First-principles data

PBEsol+SOC gives tetragonal Ge2NpRh2 (#139) a magnetic moment per formula unit of 3.57 μB.
r²SCAN gives trigonal CCaN2Th2 (#164) a magnetic moment per formula unit of 0.00 μB.
r²SCAN+SOC gives CdCl2-type cobalt chloride (remark: other calculations of this phase find no net moment) a magnetic moment per formula unit of 3.00 μB.
r²SCAN+D4 predicts that monoclinic BiHLi2O3 (#6) has a magnetic moment per formula unit of 0.00 μB.
r²SCAN gives triclinic BiCeKO6Sr (#2) a magnetic moment per formula unit of 0.00 μB.
r²SCAN predicts that trigonal AgGdP2Zn (#156) has a magnetic moment per formula unit of 0.00 μB.
PBE+U predicts that orthorhombic CrNaO3Tl (#33) (remark: another spin order may be lower) has a magnetic moment per formula unit of 2.00 μB.
GGA-PBEsol gives tetragonal Fe5GeW4 (#123) (remark: another spin order may be lower) a magnetic moment per formula unit of 6.89 μB.